Computed values

crystal & space group & system & functional & remark & result \\
\hline
monoclinic La3Ag2Si4 & C2/m & - & DFT-r2SCAN & - & mean atomic volume 23.0 A^3/atom \\
trigonal YbAg2P2 & P-3m1 & - & MACE-MPA-0 (machine-learned potential) & - & mean atomic volume 20.1 A^3/atom \\
monoclinic Cs6Au3HBr2 & C2/m & - & r2SCAN+rVV10 & - & size of the Br NMR quadrupolar coupling CQ 4.64 MHz; position of the highest-frequency peak in the bromine NQR spectrum 2.33 MHz \\
triclinic Mg4TiN4 & P-1 & Vac_Mg^{×} defect, 2i site at (0.25, 0.74, 0.5), Mg-rich conditions & DFT-r2SCAN & - & defect formation enthalpy ΔHf 5.46 eV \\
PdCrSnO6 & P42nm & - & DFT-r2SCAN & - & antiferromagnetic transition temperature 37 K; T_ord (mean field) 48 K; Curie–Weiss temperature 0.84 K; bandwidth of spin-wave excitations 20 meV; highest magnon speed 5.2 km/s; spin-wave velocity along the slowest direction 3.4 km/s \\
rhombohedral Li2PbGeBr6 & R3 & - & r2SCAN+rVV10 & - & mean atomic volume 27.8 A^3/atom \\
monoclinic CdZnO2 & P2 & Ga_Cd defect (site 2 of 2), site fraction 1/6 & WC & doubtful: it includes the strain energy of another functional's geometry & substitution energy -1.58 eV \\
cubic CsF(110)/cubic CdSe(110), coincidence cell 3 & - & - & r2SCAN+rVV10 with HSE06 band edges & - & valence band offset Ev(CsF) − Ev(CdSe) -3.09 eV; conduction band offset Ec(CsF) − Ec(CdSe) 2.87 eV \\
orthorhombic Ba3AlSb3 & Cmce & - & r2SCAN+SOC & The undoped crystal's own electrons and holes change the coefficient by 10 μV/K or more up to 10¹⁸ per cm³ at 600 K and up to 10¹⁹ at 900 K, and the second set's often at heavier doping and lower temperature too. Those values hang on the gap, and on giving electrons and holes the same relaxation time. r2SCAN usually makes a gap too narrow. HSE06 gives these bands a gap of 0.80 eV & intrinsic Seebeck coefficient along the c axis at 600 K -43 μV K⁻¹; intrinsic Seebeck coefficient along the c axis at 900 K -95 μV K⁻¹ \\
orthorhombic NaCdAs & Pnma & mobile holes (h⁺) & HSE06+SOC & - & S at carrier concentration 1e+18 cm⁻³ and T = 600 K -92 μV K⁻¹; S at carrier concentration 1e+19 cm⁻³ and T = 600 K 280 μV K⁻¹; S at carrier concentration 1e+20 cm⁻³ and T = 600 K 196 μV K⁻¹; S at carrier concentration 1e+21 cm⁻³ and T = 600 K 77 μV K⁻¹ \\
tetragonal MnGaSi & I4/mmm & - & DFT-PBEsol & - & wavenumber of the lowest-lying optical phonon at the Brillouin zone centre (negative if imaginary) 83.03 cm⁻¹ \\
CsRbSe & Pnma & - & r2SCAN+rVV10 & - & ΔE(VB1–VB2) 0.00 eV \\
monoclinic BiScO4 & P2/c & mobile holes (h⁺) & r2SCAN+SOC & - & S at carrier concentration 1e+18 cm⁻³ and T = 900 K 860 μV K⁻¹; S at carrier concentration 1e+19 cm⁻³ and T = 900 K 665 μV K⁻¹; S at carrier concentration 1e+20 cm⁻³ and T = 900 K 467 μV K⁻¹; S at carrier concentration 1e+21 cm⁻³ and T = 900 K 271 μV K⁻¹ \\
monoclinic PdAu4Zn & C2/m & - & DFT-r2SCAN & - & elastic stiffness constant C11 191 GPa; elastic stiffness constant C12 142 GPa; elastic stiffness constant C13 129 GPa; elastic stiffness constant C22 159 GPa; elastic stiffness constant C23 144 GPa; elastic stiffness constant C33 209 GPa \\
monoclinic CePuBr6 & C2/m & - & r2SCAN+rVV10 & - & in-plane electron mass 19 m₀; electron effective mass mn* (density of states) 14 m₀; effective DOS Nc (T = 300 K) 1.3e+21 per cm³; energy separation to the next conduction band of the same spin 0.03 eV; spin splitting between the conduction band edges 1.33 eV; valence-band density-of-states effective mass 24 m₀ \\
orthorhombic Rb2HfSe3 & Cmcm & - & r2SCAN+rVV10 shifted to the HSE06 gap & - & long-wavelength refractive index 2.18; electronic part of the relative permittivity (εel) 4.77; 589 nm refractive index 2.42; Δn(λ → ∞) 0.198; 589 nm birefringence 0.510; photon energy at which the direct absorption coefficient reaches 1 μm⁻¹ 2.31 eV \\
cubic Kr & Fm-3m & at 4 GPa & DFT (LDA) & doubtful & mh* (harmonic average over directions) 0.936 m₀ \\
Rb2VF4 & I4/mmm & +1% biaxial strain in the (001) plane & MACE-MPA-0+D3(BJ) (machine-learned potential) & - & mean atomic volume 18.1 A^3/atom \\
tetragonal La2ZnTi3O10 & I-4m2 & - & DFT-r2SCAN & - & mean atomic volume 12.3 A^3/atom \\
tetragonal Nb4Rh5In & P4/mmm & - & DFT-r2SCAN & - & g(EF) 0.71 per eV per atom \\
orthorhombic CsRb2CaBr5 & Immm & - & r2SCAN+rVV10 & - & calculated energy band gap 4.51 eV \\
trigonal BiPt2O6 & P-31m & - & DFT-r2SCAN & metallic, and in good metals electrons carry most of the heat & B/G 2.29; speed of sound (longitudinal) 4.78 km/s; transverse sound velocity 2.51 km/s; average sound velocity 2.81 km/s; Debye temperature 359 K; κL,min 1.0 W/m·K \\
hexagonal W3MoS8 & P-6m2 & - & r2SCAN+rVV10 & - & elastic stiffness constant C11 250 GPa; elastic stiffness constant C12 59.9 GPa; elastic stiffness constant C13 10.2 GPa; elastic stiffness constant C33 49.1 GPa; elastic stiffness constant C44 15.7 GPa \\
orthorhombic Sc3MnC4 & Immm & - & DFT-r2SCAN & - & shear modulus G 133 GPa; elastic modulus (E) 315 GPa; Poisson's coefficient ν 0.19; crystal density 4.33 g/cm^3; bulk modulus B 167 GPa; elastic anisotropy (universal index) 0.09 \\